## TaAu4 (space group I4/mmm)
DFT-LDA results
volume of the unit cell: 167.0 Å³
number of formula units Z: 2